DFT results

[PBEsol] O4 Ti1 V1 [#65], 1 + 1 superlattice: average distance between Ti and its 6 nearest neighbours = 1.951 Å